DFT results

crystal, space group, case, method, result
cubic Zr3Zn3C, Fd-3m, -, DFT-r2SCAN, one-dimensional rms displacement of Zr atoms at 298 K 0.066 Å; one-dimensional rms displacement of Zn atoms at 298 K 0.080 Å; one-dimensional rms displacement of C atoms at 298 K 0.070 Å
rhombohedral Fe3Ni (0001) surface, R-3m, 5.7 Å thick, r2SCAN+rVV10, surface energy 2.95 J/m^2
tetragonal Ta4FeZn, P4/mcc, "neutral Fe-on-Zn antisite (Fe_Zn), 24 atoms/cell", DFT-r2SCAN, average nearest-neighbor outward relaxation at the defect site -0.069 Å; maximum displacement of a host atom from its unrelaxed position 0.095 Å
orthorhombic Ti2Co3Ni3, Pmmm, -, DFT-r2SCAN, bulk modulus B_0 199 GPa